Computed values

[a learned potential, harmonic, on a structure that the potential relaxed and DFT didn't] SbBO3 in P21/c: MLIP zero-point energy E_ZPE = 95.8 meV atom⁻¹, vibrational entropy at 298 K by a learned potential = 93.0 J/(mol K)